With PBE, we obtain for ErNi6Ge4 (space group P-6m2, no. 187) a cell volume of 150.7 Å³ and a number of atoms in the cell of 11.